Computed values

MgGaB4 (Immm) / DFT (PBEsol) / E_f 0.1 eV/atom
Ga2SrSe4 (I422, tetragonal) / r2SCAN+rVV10 / E_f -1.2 eV/atom
MgTl2Cs3Br9 (P-3m1, trigonal) / r2SCAN+rVV10 / E_f -1.5 eV/atom
Al2AuMn (P4/mmm, tetragonal) / r2SCAN meta-GGA / E_f -0.3 eV/atom
YO(NO3) (Pcca) / r2SCAN+rVV10 / E_f -1.9 eV/atom
Cu3Ni3Ti2 (R32, rhombohedral) / r2SCAN meta-GGA / E_f -0.3 eV/atom
Sr4N2F5 (Immm, orthorhombic) / r2SCAN meta-GGA / E_f -3.0 eV/atom
delafossite LaCuO2 (R-3m) / r2SCAN meta-GGA / E_f -2.5 eV/atom
Tb2BaO4 (Pnma, orthorhombic) / r2SCAN meta-GGA / E_f -3.6 eV/atom
BiSnRh2 (Pmc2_1, orthorhombic) / r2SCAN meta-GGA / E_f -0.3 eV/atom
ordered Ba0.5Sr0.5AgP (P-3m1, trigonal) / r2SCAN meta-GGA / E_f -0.9 eV/atom
IrZn2Br8 (C2/m, monoclinic) / r2SCAN+rVV10 / E_f -0.7 eV/atom